{"compound": "LaCoRuB2", "space_group": "#119", "method": "DFT-r2SCAN", "average volume of lanthanum atoms by Bader partitioning [Å3]": 21.2, "average volume of cobalt atoms by Bader partitioning [Å3]": 12.0, "average volume of ruthenium atoms by Bader partitioning [Å3]": 16.4, "average volume of boron atoms by Bader partitioning [Å3]": 11.6}